When SmNi2As2 (P4/nmm) is calculated with r2SCAN meta-GGA, the plasma energy ħω_p along a is 4.3 eV and the ħω_p,c is 3.2 eV.
We ran r2SCAN+rVV10 on Cs4SbBr (C2/c, no. 15) and found that its mean Bader charge on cesium atoms is 0.68 e, its mean Bader charge on antimony atoms is -1.89 e and its mean Bader charge on bromine atoms is -0.84 e.
When AlCo2Nd2 (Immm, no. 71) is calculated with r2SCAN meta-GGA, the Nd 5d orbital occupancy per atom is 2.3, the occupied Nd 5d band center relative to the Fermi level is -1.95 eV, the Co 3d orbital occupancy per atom is 7.8, the occupied Co 3d band center relative to the Fermi level is -2.07 eV, the Al 3p orbital occupancy per atom is 2.4 and the occupied Al 3p band center relative to the Fermi level is -2.22 eV.
When Al2GaN3 (Cc, no. 9) is calculated with r2SCAN meta-GGA, the maximum e_33 over all directions is 0.53 C/m2, the maximum longitudinal piezoelectric strain constant is 1.5 pC/N, the largest shear piezoelectric strain coefficient is 2.5 pC/N, the hydrostatic charge coefficient d_h (absolute value) is 0.0 pC/N, the effective g_33 along the optimum direction is 18.9 mV m/N and the largest squared electromechanical coupling coefficient for thickness vibration is 0.8 %.
When Se on Zn's site in MgZnSe2 (I-42d) (in the growth that favours it most) is calculated with r2SCAN+rVV10 with HSE06 band edges (remark: further charges may be stable), the defect formation energy at the valence band maximum (q = +2) is 0.65 eV, the defect formation energy at the valence band maximum (q = +1) is 0.97 eV, the defect formation energy at the valence band maximum (q = 0) is 1.75 eV, the defect formation energy at the valence band maximum (q = -1) is 3.79 eV and the defect formation energy at the valence band maximum (q = -2) is 5.83 eV.
We ran r2SCAN meta-GGA on Ti3O (P312, no. 149) (T = 600 K) (remark: metallic, and in good metals electrons carry most of the heat; the lattice part leaves out scattering by electrons, so may be too high) and found that its single-grain lattice thermal conductivity κ_l (a axis, 100 nm grain) is 5.7 W/m·K, its single-grain lattice thermal conductivity κ_l (b axis, 100 nm grain) is 5.7 W/m·K and its phonon thermal conductivity in the c direction inside one 100 nm grain is 6.1 W/m·K.
When In4AsP3 (P-43m, no. 215) is calculated with r2SCAN+rVV10, the maximum acousto-optic figure of merit M_2 for longitudinal waves is 64.54 10⁻¹⁵ s³/kg, the maximum n⁷p²/(ρv) for Brillouin scattering is 1642.8 10⁻⁹ m² s/kg, the orientation-averaged dn/dp is -27.89 10⁻³ per GPa and the highest photoelastic stress coefficient is 22.7 per TPa.
We ran r2SCAN meta-GGA on BaPtZn (Pnma) and found that its reflectance dip wavelength is 490 nm and its R_min at the reflectivity dip is 39 %.
When Ba vacancy in Ba2Nb2O7 (Cmc21) (site 4a at 0 0.05 0) is calculated with HSE06 hybrid DFT, the (2+/+) thermodynamic transition level above the valence band edge is 0.79 eV, the (2+/+) thermodynamic transition level below the conduction band edge is 3.46 eV, the (+/0) thermodynamic transition level above the valence band edge is 1.10 eV, the (+/0) thermodynamic transition level below the conduction band edge is 3.16 eV, the (0/2-) thermodynamic transition level above the valence band edge is 1.21 eV and the (0/2-) thermodynamic transition level below the conduction band edge is 3.05 eV.
We ran r2SCAN+U shifted to the HSE06 gap on Ce2Ba3O6 (C2/m, no. 12) and found that its calculated blueshift of the absorption onset from the bandgap is 0.09 eV, its optical absorption edge at 10 μm⁻¹ (direct transitions only) is 1.57 eV, its optical absorption coefficient for vertical transitions at a wavelength of 589 nm is 6.2 per μm and its maximum theoretical PV efficiency for a 0.5-micrometer-thick absorber (direct absorption only) is 30.0 %.
When OsPbBa2O6 (P-1, no. 2) is calculated with r2SCAN meta-GGA, the worst-axis resistivity scaling figure of merit ρ_0 × λ is 100 ×10⁻¹⁶ Ω m² and the spin polarization of the current is 100 %.
We ran r2SCAN meta-GGA on V2U2Cs4O13 (Pmmn, no. 59) and found that its average volume of cesium atoms by Bader partitioning is 35.2 Å3, its average volume of uranium atoms by Bader partitioning is 14.8 Å3, its average volume of vanadium atoms by Bader partitioning is 7.9 Å3 and its average volume of oxygen atoms by Bader partitioning is 17.6 Å3.